r2SCAN+rVV10 run on Cs2Ca3I8 (space group C2/m) finished: density = 3.64 g/cm³, energy relative to competing phases = 48 meV atom⁻¹, E_coh per atom = 3.32 eV/atom
r2SCAN+rVV10 run on C2H8CuMoN2O4 (space group P21/c) finished: NN N–H separation = 1.02 angstrom, NN H–C separation = 1.09 angstrom, NN Mo–O separation = 1.75 angstrom, NN Cu–O separation = 1.94 angstrom